formula; space group; case; functional; magnetic moment per atom [μB/atom]
NiCo2RhO6; R3; -; r2SCAN+U; 0.30
PdInTe4; Cmcm; -; r2SCAN+rVV10; 0.00
Co4PdAl5; P4/mmm; (101) surface, 5.5 Å film; BEEF-vdW; 0.35
cesium iron protactinium nitride (CsFePaN3); P21/m; -; r2SCAN; 0.00